Simulation summary

Q: What does r2SCAN give for triclinic Na3EuTi2Nb2O12 (P1)?
A: The n(Nb 4d) per atom summed over filled states is 2.5, the occupied Nb 4d band center relative to the valence band maximum is -3.69 eV, the n(O 2p) per atom summed over filled states is 4.9 and the occupied O 2p band center relative to the valence band maximum is -2.19 eV.

Q: What does r²SCAN+U give for KMg2FeAlSi3O12 (P1)?
A: The Vzz at the K nucleus is 0.62 ×10²¹ V/m², the (Vxx − Vyy)/Vzz at the K site is 0.11, the K quadrupolar coupling magnitude is 0.900 MHz, the frequency of the uppermost K NQR line is 0.451 MHz, the Vzz at the Fe nucleus is -11.5 ×10²¹ V/m² and the (Vxx − Vyy)/Vzz at the Fe site is 0.13.

Task: estimate the r²SCAN+U shifted to the HSE06 gap result for orthorhombic KNa2FeO3 (Pnma).
Answer: direct-transition absorption onset at α = 1 × 10⁴ cm⁻¹ 4.24 eV, calculated absorption onset relative to the band gap 0.14 eV, direct-transition absorption onset at α = 10 × 10⁴ cm⁻¹ 4.45 eV, direct absorption coefficient at 589 nm 0.00 per μm and η_max of an ideal 0.5 μm thick solar cell (direct transitions only) 0.0 %

Task: estimate the r2SCAN result for monoclinic Rh2IrSn4 (C2/m).
Answer: real relative permittivity (n² − k²) at 633 nm 3.5 and imaginary part of the relative permittivity at 633 nm 19

Task: estimate the PET-OMAD-S (machine-learned potential) result for tetragonal Ta2V5 (I4/mmm).
Answer: single-crystal elastic constant C11 235.9 GPa, single-crystal elastic constant C12 139.8 GPa, single-crystal elastic constant C13 135.5 GPa, single-crystal elastic constant C33 238.3 GPa and single-crystal elastic constant C44 -6.39 GPa

Q: What does r²SCAN+rVV10 give for monoclinic CuSbTe (C2/m)?
A: The n(Te 5s) per atom summed over filled states is 1.9, the occupied Te 5s band centre relative to EF is -11.95 eV, the n(Te 5p) per atom summed over filled states is 4.5 and the occupied Te 5p band centre relative to EF is -3.55 eV.

Q: What does r²SCAN with HSE06 band edges give for a H interstitial defect (H_i) in zinc-blende ZnSe (F-43m) (in the growth limit that most favours this defect)?
A: The midgap formation energy is 2.05 eV.

Q: What does r²SCAN+rVV10 with HSE06 band edges give for a B antisite on the N site (B_N) in h-boron nitride (in the growth limit that most favours this defect)?
A: The energy of formation for net charge +1 with the electron chemical potential at the VBM is 3.37 eV, the energy of formation for net charge 0 with the electron chemical potential at the VBM is 4.65 eV, the energy of formation for net charge -1 with the electron chemical potential at the VBM is 7.92 eV and the energy of formation for net charge -2 with the electron chemical potential at the VBM is 12.33 eV.

Q: What does r2SCAN give for monoclinic Sc6GeP2Te3 (C2/m)?
A: The density of states at the Fermi level with spin-orbit coupling is 0.39 per eV per atom.

Task: estimate the r²SCAN + SOC result for electrons in PdCu3N (Pm-3m) (remark: The undoped crystal's own electrons and holes change the coefficient by 10 μV/K or more up to 10²⁰ per cm³ at 300 K, up to 10²¹ at 600 K and up to 10²¹ at 900 K, and the second set's often at heavier doping and lower temperature too. Those values, of which some even have their sign reversed, hang on the overlap, and on giving electrons and holes the same relaxation time. r2SCAN can close a real gap. HSE06 gives these bands no gap).
Answer: thermoelectric power at 300 K and a carrier density of 1e+18 cm⁻³ 22 uV/K, thermoelectric power at 300 K and a carrier density of 1e+19 cm⁻³ 21 uV/K, thermoelectric power at 300 K and a carrier density of 1e+20 cm⁻³ 2 uV/K and thermoelectric power at 300 K and a carrier density of 1e+21 cm⁻³ -61 uV/K

Q: What does r²SCAN+rVV10 give for AgBiPtTe3 (Pnma)?
A: The enthalpy of formation is -0.23 eV per atom.

Q: What does vdW-DF-C09 give for tetragonal Mg2Hg2ZnTe5 (I-4m2) ((001) biaxial strain, ε∥ = +2%, ε⊥ = 0)?
A: The directional harmonic mean hole mass ⟨1/mh*⟩⁻¹ is 0.194 mₑ.